| Formula | Space group | Functional | Result |
|---|---|---|---|
| CmRe2O8 | Fm-3m | r²SCAN | site moments (Cm) 6.47 μB; site moments (Re) -0.07 μB |
| MnNi5Si | P4/mmm | r²SCAN | site moments (Mn) 3.58 μB; site moments (Si) -0.05 μB |